## hexagonal Y3IrPd2In3 (P-62m)
DFT (r2SCAN) results
real part of the dielectric function at 633 nm: 0.38
imaginary part of the dielectric function at 633 nm: 13

## orthorhombic YCoRu (Imma)
DFT (r2SCAN) results
real part of the dielectric function at 633 nm: -5.6
imaginary part of the dielectric function at 633 nm: 29